{"formula": "Al", "sg": "Fm-3m", "case": "-3.6% uniaxial strain along [111]", "xc": "r2SCAN", "remark": "doubtful: the cell may not be fully relaxed", "resistivity from phonons at 300 K (in the basal plane) [μΩ cm]": 1.851, "resistivity from phonons at 300 K (along c) [μΩ cm]": 2.018, "electron-phonon coupling constant λ": 0.341, "electrons' mean free path at 300 K [nm]": 30.24, "lab value": "unstrained Al (Fm-3m): electron–phonon coupling constant 0.38 (by McMillan's formula); unstrained Al (fcc, Fm-3m): resistivity 2.82 μΩ cm (293 K), resistivity 2.67 μΩ cm (293 K)"}
{"formula": "ZrCu2Ga", "sg": "P63/mmc", "xc": "r2SCAN", "resistivity from phonons at 300 K (in the basal plane) [μΩ cm]": 33.51, "resistivity from phonons at 300 K (along c) [μΩ cm]": 44.62, "electron-phonon coupling constant λ": 0.447, "electrons' mean free path at 300 K [nm]": 4.942}
{"formula": "TaNbSi3C5", "sg": "P3m1", "case": "at 6 GPa", "xc": "r2SCAN", "resistivity from phonons at 300 K (in the basal plane) [μΩ cm]": 125.1, "resistivity from phonons at 300 K (along c) [μΩ cm]": 618.1, "electron-phonon coupling constant λ": 1.438, "electrons' mean free path at 300 K [nm]": 1.779}
{"formula": "Zr4B2SbS", "sg": "#187", "xc": "r2SCAN", "remark": "doubtful", "resistivity from phonons at 300 K (in the basal plane) [μΩ cm]": 25.31, "resistivity from phonons at 300 K (along c) [μΩ cm]": 117.5, "electrons' mean free path at 300 K [nm]": 6.837}
{"formula": "AgCuAl4", "sg": "#166", "xc": "r2SCAN", "resistivity from phonons at 300 K (in the basal plane) [μΩ cm]": 5.901, "resistivity from phonons at 300 K (along c) [μΩ cm]": 6.415, "electron-phonon coupling constant λ": 0.335, "electrons' mean free path at 300 K [nm]": 17.73}